[r²SCAN] SrMgPt [Pnma, orthorhombic]: states at the Fermi level per eV per atom of its element (Sr 4d) = 0.34, states at the Fermi level per eV per atom of its element (Pt 5d) = 0.096
[GGA-PBEsol] Nb3Co4Zn [R-3m] (remark: without LO-TO splitting): top optical phonon = 239 cm⁻¹
[r²SCAN] La4NiSn3 [Pmm2]: net moment = 0.00 μB per atom
[r2SCAN+rVV10] NaCl-type barium monotelluride, (110) face, BaTe-terminated, with BaTe beneath, from the bulk band edges: surface electron affinity = 2.70 eV [experimental value: BaTe (cubic, Fm-3m): surface electron affinity = 1.43 eV (298 K)]
[r²SCAN] La2Ni3ZnAs4 [P-4m2, tetragonal]: interband ε2 (3 eV) = 13, interband ε2 (5 eV) = 9.0
[HSE06] Mg3Pb5S8 [Amm2, orthorhombic], Ga replacing Mg (site 1 of 2), 1 in 6 (remark: doubtful: it includes the strain energy of another functional's geometry): substitution energy = 2.69 eV
[the study of a defect (r2SCAN, against HSE06's band edges)] zinc orthosilicate phase III, Au at an interstitial site: defect's formation energy in mid-gap, under the growth that favours it = 2.25 eV, mid-gap cost of interstitial Au from its element = 2.25 eV
[r²SCAN] Li3Tl3PtO8 [R-3m, rhombohedral]: mean electron mass = 0.57 electron masses
[r2SCAN+rVV10] BAs (boron monoarsenide) [R-3m, rhombohedral], on the lattice of BP: theoretical smallest direct gap = 2.712 eV [experimental value: unstrained BAs (F-43m): smallest direct gap = 4.12 eV (298 K, ellipsometry)]
[r²SCAN] Ca2Zn2Si3 [Cmcm, orthorhombic] (remark: metallic, and in good metals electrons carry most of the heat): electronic thermal conductivity by Wiedemann Franz at 300 K = 8.4 W/(m K), bulk over shear modulus = 1.58, longitudinal sound speed = 5.93 km/s, transverse sound speed = 3.48 km/s, mean sound speed = 3.85 km/s, Debye temperature = 430 K, minimum lattice thermal conductivity = 1.0 W/(m K)
[r²SCAN] W4Mo3 [C2/m, monoclinic]: resistivity times mean free path along worst axis = 8.45 ×10⁻¹⁶ Ω m²
[r²SCAN] AgPdSe4 [P2/m, monoclinic]: plasma frequency = 3.64 eV, rms Fermi velocity = 5.09 ×10⁵ m/s, resistivity times mean free path = 20.2 ×10⁻¹⁶ Ω m², lowest plasma frequency = 2.07 eV, highest plasma frequency = 4.24 eV, resistivity times mean free path along best axis = 15.1 ×10⁻¹⁶ Ω m²
[HSE06] LaPr2NdN4 [P2/m] (remark: 4f levels left out): theoretical least direct gap = 0.62 eV
[GGA-PBEsol] TiRhCu4 [F-43m, cubic]: energy of formation = -0.18 eV per atom
[HSE06] Mg3WRh4 [I4/mmm, tetragonal]: density of states within about 0.2 eV of the Fermi level = 0.185 states/eV per atom
[HSE06] Hf5ZrO3 [P31m, trigonal]: bulk modulus = 185 GPa
[r²SCAN] V2RuRh [Amm2, orthorhombic]: electrons per atom (filled shells, V 3d) = 3.8, band centre from the Fermi level (filled shells, V 3d) = -2.15 eV, electrons per atom (filled shells, Ru 4d) = 7.3, band centre from the Fermi level (filled shells, Ru 4d) = -2.88 eV, electrons per atom (filled shells, Rh 4d) = 8.2, band centre from the Fermi level (filled shells, Rh 4d) = -3.43 eV
[r²SCAN] K3Lu(PO4)2 (potassium lutetium double phosphate) [P21/m, monoclinic]: rms displacement at 298 K (P, a) = 0.085 Å, rms displacement at 298 K (P, b) = 0.071 Å, rms displacement at 298 K (P, c) = 0.071 Å, rms displacement at 298 K (O, a) = 0.123 Å, rms displacement at 298 K (O, b) = 0.109 Å, rms displacement at 298 K (O, c) = 0.107 Å
[r2SCAN+D3(BJ)] RbAs4N3O6 [P6/mmm]: theoretical band gap = 3.36 eV
[r²SCAN] MnCoP2 [Pmc21, orthorhombic]: states at the Fermi level per eV per atom of its element (Mn 3d) = 0.72, states at the Fermi level per eV per atom of its element (Co 3d) = 0.59, states at the Fermi level per eV per atom of its element (P 3p) = 0.11
[r²SCAN] Am [Fm-3m]: absorption of a small sphere in water (400 to 700 nm) = 17 μm²/μm³, absorption of a small sphere in water (700 to 1350 nm) = 5.2 μm²/μm³
[HSE06 + SOC] ZnSnAs2 [R3m], electrons: highest power factor over relaxation time (with a coefficient of at least 100 microvolt per K, 300 K) = 1.4 ×10¹⁰ W/(m K² s), highest power factor over relaxation time (with a coefficient of at least 100 microvolt per K, 600 K) = 26 ×10¹⁰ W/(m K² s)
[r²SCAN] V5Ru4Rh [P4/mmm, tetragonal]: unscreened plasma energy of free electrons = 4.90 eV, least unscreened plasma energy over polarisations = 4.27 eV, lowest plasmon = 10.80 eV, sunlight absorbed by an opaque piece = 36 %, daylight through a 10 nm film = 15 %, width of hyperbolic range = 0.00 eV
[r²SCAN] LaNbO4 (lanthanum orthoniobate) [P2/c, monoclinic]: electron Frohlich coupling = 3.30, electron polaron binding = 238 meV, electron polaron mass = 4.1 m_e, hole Frohlich coupling = 3.47, hole polaron binding = 250 meV, hole polaron mass = 4.7 m_e
[r²SCAN] NaCoPtO4 [Imma, orthorhombic], (011) face, no spin (remark: may be polar): surface energy = 1.72 J/m²
[r2SCAN+rVV10] C10H18CdO9 [C2/c, monoclinic]: electrons per atom (filled shells, Cd 4d) = 10, band centre from the valence band top (filled shells, Cd 4d) = -5.93 eV, electrons per atom (filled shells, H 1s) = 0.5, band centre from the valence band top (filled shells, H 1s) = -5.88 eV, electrons per atom (filled shells, C 2p) = 2.7, band centre from the valence band top (filled shells, C 2p) = -4.47 eV
[r²SCAN] SrNbB4 [P6/mmm]: energy of formation = -0.43 eV per atom
[r²SCAN] RhIrZn4Si2 [P-6m2, hexagonal]: bulk modulus = 159 GPa
[r²SCAN] Y2Pt3Si [R-3m]: volume = 18.0 Å³ per atom
[r2SCAN+U+rVV10] WBr3Cl [P-1, triclinic]: sizes of spin moments (with spin-orbit coupling, W) = 1.34 μB
[r2SCAN+rVV10] SnSe (stannous selenide) [I4/m, tetragonal]: nearest neighbours (Sn–Se) = 2.70 Å
[Boltzmann equation in the hybrid HSE06] SrTi2O5 [Pmmn], temperature: 300: mean lattice thermal conductivity at 300 K by the Boltzmann equation in HSE06 = 6.25 W/(m K), lattice thermal conductivity in its worst direction at 300 K by the Boltzmann equation in HSE06 = 4.03 W/(m K), ratio of the best direction's lattice thermal conductivity to the worst's at 300 K by the Boltzmann equation in HSE06 = 2.32, mean width of the phonons, as a share of their frequency, at 300 K by the Boltzmann equation in HSE06 = 1.78 %, share of the lattice thermal conductivity that is tunnelling between modes at 300 K by the Boltzmann equation in HSE06 = 5.70 %